formula & symmetry & theory & remark & magnetic moment [μB per formula unit] \\
\hline
NaNd$_{2}$FeO$_{6}$ & P2$_{1}$ & r²SCAN+U & 4f moments left out & 0.00 \\